ZrO2 (zirconia) in P42/nmc, No. 137 by vdW-DF3-opt2 => unit cell volume (Z = 2) 67.56 Å³
CuSe (copper(II) selenide) in P63mc, No. 186 by PBEsol => unit cell volume 78.66 Å³, number of formula units Z 2
AlScF6 in Fm-3m, No. 225 by PBE0 => unit cell volume 444.8 Å³, number of formula units Z 4
CsBi4Te6 (cesium bismuth telluride) in C2/m, No. 12 by vdW-DF3-opt2 => unit cell volume 3253 Å³, number of formula units Z 8
Mg3Li in Fm-3m, No. 225 by PET-OMAD-S (machine-learned potential) => unit cell volume 340.0 Å³, number of atoms in the cell 16, volume per atom 21.25 Å³
CdS (cadmium sulfide) in Cmc21, No. 36 by PBE => unit cell volume 209.8 Å³, number of formula units Z 4
CoCuBi2O6 in Pnma, No. 62 by r2SCAN+U+rVV10 => unit cell volume (40 atoms) 526.0 Å³
Nb2CP MAX phase by r2SCAN => unit cell volume (Z = 2) 109.2 Å³
PtTe2 in P63mc by r2SCAN+rVV10 => unit cell volume 159.2 Å³, number of atoms in the cell 6
Sr6La4Zn3Ru2O20 in P1 by r2SCAN => unit cell volume (Z = 1) 486.5 Å³
Pb11SnAu2Ni6 in Pm, No. 6 by r2SCAN => unit cell volume 446.6 Å³, number of atoms in the cell 20
AuNaTe in F-43m, No. 216 by LDA => unit cell volume (12 atoms) 282.2 Å³, volume per atom 23.52 Å³
Tl4AuK in Pmma, No. 51 by r2SCAN => unit cell volume 361.3 Å³, number of formula units Z 2
Mg2TlCs3I8 in P-3m1, No. 164 by r2SCAN+rVV10 => unit cell volume (14 atoms) 678.2 Å³, volume per atom 48.44 Å³
ordered GaAs0.4Sb0.6 in Cm, No. 8 by r2SCAN => unit cell volume (20 atoms) 526.6 Å³, volume per atom 26.33 Å³
GeSi3O8 in C2/m by SevenNet-0+D3(BJ) (machine-learned potential) => unit cell volume 199.0 Å³, number of atoms in the cell 24, volume per atom 8.291 Å³
Cu11ZnCa2Ge4 in I4/mmm, No. 139 by r2SCAN => unit cell volume 534.3 Å³, number of atoms in the cell 36, volume per atom 14.84 Å³
Rh3Se8 in R-3 by PBEsol => unit cell volume (hexagonal axes, Z = 3) 628.6 Å³
Bi2Tl3Cl6F3 in P321, No. 150 by r2SCAN+rVV10 => unit cell volume (Z = 1) 365.7 Å³
Zn4Cd2S3Te3 in Cm, No. 8 by Stillinger-Weber (force field) => unit cell volume 612.8 Å³, number of formula units Z 2
Ti2PdAu in Pmm2 by LAK => unit cell volume 66.95 Å³, number of atoms in the cell 4
MoTaTi in C2/m, No. 12 by r2SCAN => unit cell volume (12 atoms) 200.4 Å³, volume per atom 16.70 Å³
Pt6InAl in P4/mmm by r2SCAN+rVV10 => unit cell volume 122.2 Å³, number of formula units Z 1
Rb2NaCu2F7 in I4/mmm by r2SCAN => unit cell volume (24 atoms) 350.9 Å³